First-principles data

orthorhombic CrY<sub>2</sub>S<sub>4</sub> [Pca2<sub>1</sub>] | DFT-r2SCAN | shear modulus 38.6 GPa | Young's modulus 99.0 GPa | Poisson ratio 0.28 | density 3.98 g/cm³ | hydrostatic bulk modulus 75.2 GPa | universal anisotropy index 0.18; vs observed: CrY2S4 (orthorhombic): density = 4.03 g/cm³ (X-ray density)